First-principles data

formula	space group	functional	remark	ΔEf [eV per atom]
tetragonal Fe2Mn5CoAl4	I4mm	DFT-PBEsol	doubtful	-0.2